Calculated properties

copper metagermanate [R3c] by optB86b-vdW (remark: another spin order may be lower) → total magnetic moment 1.0 μB per formula unit
Na3CeU2Se6 [C2/m] by r2SCAN+rVV10 → net moment m per formula unit 7.00 Bohr magnetons
RuNi2Ga [Fm-3m] by PBEsol (remark: another spin order may be lower) → net moment per formula unit 1.02 μB
Ca3CdO4 [Imm2] by HSE06 → magnetic moment 0.00 μB per formula unit
CrAsS3 [C2/m] by r2SCAN+rVV10 → net moment per formula unit 3.0 μB
rubidium hexachloroantimonate(V) [C2/c] by r2SCAN → total magnetic moment 0.00 μB per formula unit
LiMnGe2O6 [C222] by r2SCAN → total spin moment per formula unit 0.00 μB
Ag24(CO4)(AsO4)6(SO4) [R3] by HSE06 → net magnetic moment 0.00 μB/formula unit
Y3Co2Ga [P4/mmm] by HSE06 (remark: doubtful; other calculations of this phase find no net moment) → total spin moment per formula unit 1.52 μB
LiCr2Te4 [Fd-3m] by r2SCAN → total magnetic moment 5.49 μB per formula unit
platinum monoboride [P4/nmm] by r2SCAN → total magnetic moment 0.00 μB per formula unit
RaBaSiS4 [Pnma] by r2SCAN+rVV10 → magnetic moment 0.00 μB/formula unit
RuN3F2 [P-1] by r2SCAN+rVV10 → net moment 0.00 μB/formula unit
Ta2SbSe2 [R3m] by r2SCAN+rVV10 → magnetic moment 0.00 μB per formula unit
Mn2NCl [R-3m] by PBE → total magnetic moment per formula unit 0.00 μB
Mg2Hf3O8 [P4_332] by r2SCAN → total magnetic moment 0.00 μB per formula unit
cubic Heusler Mn3Ge [Fm-3m] by PBEsol (remark: doubtful; another spin order may be lower) → net moment per formula unit 1.03 μB
Mn3Fe4Co [C2/m] by PBE (remark: doubtful; another spin order may be lower) → net magnetic moment 13.63 μB/formula unit
Li2PdSn [Fm-3m] by r2SCAN+rVV10 → net magnetic moment 0.00 μB per formula unit
copper cobaltite [R3m] by revPBE (remark: other calculations of this phase find no net moment) → magnetic moment per formula unit 0.99 μB
LuReB2 [Pnma] by r2SCAN → total magnetic moment 0.00 μB/formula unit
Ga8V7SbO24 [C2/m] by r2SCAN+U (remark: the magnetic order is undecided) → magnetic moment per formula unit 6.0 μB
Lu2CoAl2 [Immm] by PBE → magnetic moment 0.00 μB/formula unit
LiMgAgSi [F-43m] by r2SCAN+rVV10 → total spin moment per formula unit 0.00 μB
Fe5Ge2B [I4/mcm] by r2SCAN (remark: the magnetic order is undecided) → magnetic moment 11.15 μB/formula unit
CsCl-type MgRh [Pm-3m] by r2SCAN → net moment m per formula unit 0.00 Bohr magnetons
Mg3B5C [P-62m] by r2SCAN → magnetic moment 0.00 μB/formula unit
Sc7Cu2Te2 [Imm2] by r2SCAN (remark: the magnetic order is undecided) → total spin moment 1.95 μB per formula unit
ruthenium oxide [Pbcn] by r2SCAN+rVV10 → magnetic moment 0.00 μB/formula unit
Ba2CoHgO4 [P2/m] by HSE06 (remark: another spin order may be lower) → total magnetic moment 3.00 μB per formula unit
ZrNbInC [P-6m2] by r2SCAN → net moment 0.00 μB/formula unit
ZrTiFe2 [P4/mmm] by r2SCAN → magnetic moment per formula unit 1.5 μB